First-principles data

formula	symmetry	functional	result
hexagonal Fe₆ErGe₆	P6/mmm, No. 191	r2SCAN	unscreened plasma energy of free electrons 2.30 eV; least unscreened plasma energy over polarisations 2.21 eV; lowest plasmon 18.68 eV; sunlight absorbed by an opaque piece 46 %; daylight through a 10 nm film 22 %; width of hyperbolic range 0.00 eV
Nb5Ru6Ga	C2/m	r2SCAN	unscreened plasma energy of free electrons 3.61 eV; least unscreened plasma energy over polarisations 2.63 eV; lowest plasmon 22.78 eV; sunlight absorbed by an opaque piece 40 %; daylight through a 10 nm film 13 %; width of hyperbolic range 0.00 eV
strontium nickel germanide (SrNi$_5$Ge$_2$)	No. 71	r2SCAN	unscreened plasma energy of free electrons 3.54 eV; least unscreened plasma energy over polarisations 2.90 eV; lowest plasmon 14.98 eV; plasmonic quality −ε1/ε2 at 633 nm 0.50; sunlight absorbed by an opaque piece 38 %; daylight through a 10 nm film 30 %
ZrTiIr2	Cmcm	r2SCAN	unscreened plasma energy of free electrons 3.09 eV; least unscreened plasma energy over polarisations 1.57 eV; lowest plasmon 13.38 eV; sunlight absorbed by an opaque piece 45 %; daylight through a 10 nm film 18 %; width of hyperbolic range 0.00 eV